Formula & Space group & Case & Method & Median phonon MFP for thermal transport [nm] & Thermal-conductivity-weighted median phonon group velocity [km s⁻¹] & Thermal-conductivity-weighted median phonon lifetime [ps] \\
\hline
BaFeNi$_{3}$O$_{8}$ & C2/m & calculated at 300 K & r2SCAN+U & 26 & 3.8 & 6.4 \\
melilite-type distrontium magnesium disilicate & - & calculated at 600 K & r2SCAN & 9.5 & 3.2 & 2.6 \\
Mg$_{3}$O$_{7}$Ti$_{2}$ & Cmc2$_{1}$ & calculated at 600 K & r2SCAN & 7.0 & 4.2 & 1.8 \\
CuCdAlTe3 & Cm & at 300 K & r2SCAN+rVV10 & 140 & 1.8 & 69 \\